Simulation summary

[r2SCAN] (Ga0.9165Gd0.0835)2O3 in C2/m, No. 12, chemically disordered alloy: mean nearest neighbour distances (Ga–O) = 1.95 Å, mean nearest neighbour distances (Gd–O) = 2.22 Å
[r2SCAN+U] (Ni0.75Fe0.25)2GeO4 in Fd-3m, No. 227, chemically disordered alloy: mean nearest neighbour distances (Ni–O) = 2.07 Å, mean nearest neighbour distances (Fe–O) = 2.11 Å
[r2SCAN+rVV10] CdMgTe (Cd fraction 0.743) in F-43m, No. 216, chemically disordered alloy: mean nearest neighbour distances (Cd–Te) = 2.82 Å, mean nearest neighbour distances (Mg–Te) = 2.79 Å
[r2SCAN] Al0.733Mn0.267As in F-43m, No. 216, chemically disordered alloy: mean nearest neighbour distances (Al–As) = 2.46 Å, mean nearest neighbour distances (Mn–As) = 2.48 Å